Computed values

orthorhombic Na2MgSn intermetallic (space group Cmcm, orthorhombic)
functional: PBE
magnetic moment: 0.00 μB per formula unit

monoclinic PbSc3Te6 (lead scandium telluride) (space group C2/m, monoclinic)
functional: r2SCAN
net magnetic moment: 0.00 μB/formula unit

CeWFeB6 (space group Imm2)
functional: r2SCAN
magnetic moment per formula unit: 0.00 μB

Zr5S9F2 (space group C2/m)
functional: r2SCAN
total magnetic moment: 0.00 μB per formula unit

orthorhombic Nd2PtGe3 (neodymium platinum germanide) (space group Pmm2, orthorhombic)
functional: r2SCAN
remark: 4f moments left out
magnetic moment: 0.00 μB/formula unit

rhombohedral SrCaO2 (strontium calcium oxide) (space group R-3m, rhombohedral)
functional: HSE06
total magnetic moment per formula unit: 0.00 μ_B

Bi7ScMo6O30 (space group R-3)
functional: r2SCAN+U
magnetic moment: 0.00 μB/formula unit

Ta3Nb2Re (space group Cmmm)
functional: r2SCAN
net moment: 0.00 μB/formula unit